Calculated properties

| Compound | Symmetry | Case | Method | Result |
|---|---|---|---|---|
| magnesium metaniobate (MgNb2O6) | Pbcn, no. 60 | F_O center, Wyckoff 8d, x = 0.08, y = 0.12, z = 0.59, optimal growth conditions for forming this defect | r2SCAN with HSE06 band edges | defect formation energy at the valence band maximum (q = +1) -3.14 eV; defect formation energy at the valence band maximum (q = -1) 5.01 eV |
| Rb2La2CeS6 | C2/m, no. 12 | - | r2SCAN+rVV10 | V_zz(Rb) -4.24 ×10²¹ V/m²; electric field gradient asymmetry η at the rubidium nucleus 0.12; size of the Rb NMR quadrupolar coupling C_Q 13.7 MHz; Rb NQR frequency ν_NQR (highest line) 6.87 MHz; V_zz(La) 8.23 ×10²¹ V/m²; electric field gradient asymmetry η at the lanthanum nucleus 0.01 |